Calculated properties

Crystal	Space group	Functional	Remark	Result
O5 Ti2 V1	C2/c	r2SCAN+U	-	unit cell volume 342.4 Å³; number of atoms in the cell 32
Pb1 Se2 Zn1	R-3m	DFT-LDA	-	volume of the conventional unit cell (hexagonal axes, 12 atoms) 265.8 Å³
As1 Ga1 Ru2 Sr1	I4mm	DFT (PBEsol)	doubtful: it relaxed to a cell whose proportions differ from the given one's by over 8%	volume of the unit cell 187.8 Å³; number of atoms in the cell 10
Cu4 Mg1 Y1	F-43m	DFT (PBEsol)	-	volume of the unit cell (24 atoms) 362.1 Å³
Y7Sc4AlN12	Cm	HSEsol	-	unit-cell volume 616.8 Å³; number of formula units Z 2
Ga1 In3 S1 Se1 Te2	Cm	MACE-MPA-0+D3(BJ) (machine-learned potential)	-	unit cell volume 488.1 Å³; number of formula units Z 2
Hg1 Te4 Y2	Fd-3m	r2SCAN+rVV10	-	unit cell volume (Z = 8) 1974 Å³; volume per atom 35.25 Å³
Cl2 In1 O2 Tl1	Pmm2	r2SCAN meta-GGA	-	unit cell volume (Z = 1) 126.7 Å³
Al3 Cu1 Fe2	P4/mmm	DFT (PBEsol)	-	conventional cell volume (Z = 1) 71.96 Å³; volume per atom 11.99 Å³
Cu6 Ga1 Pb1	Pmm2	optB88-vdW	-	unit-cell volume 115.3 Å³; number of atoms in the cell 8; volume per atom 14.41 Å³
galena (PbS)	Fm-3m	HSE06 hybrid DFT	-	conventional cell volume 212.6 Å³; number of atoms in the cell 8
Eu2 S4 Si1	P2$_{1}$/m	r2SCAN meta-GGA	-	volume of the unit cell (Z = 2) 338.7 Å³
KHg2-type SrAl$_{2}$	-	SevenNet-0 (machine-learned potential)	-	volume of the conventional unit cell 302.4 Å³; number of formula units Z 4; volume per atom 25.20 Å³
Al4 As4 Cd1 S1	R3m	r2SCAN meta-GGA	-	volume of the unit cell (hexagonal axes, Z = 3) 697.8 Å³
fcc Hf	-	optB88-vdW	-	cell volume 87.81 Å³; number of atoms in the cell 4
Ga1 Li3	Fm-3m	DFT (PBEsol)	-	conventional cell volume 248.2 Å³; number of formula units Z 4